Simulation summary

RbScC2O6 (R-3) / DFT-PBEsol / unit cell volume (hexagonal axes, 30 atoms): 406.1 Å³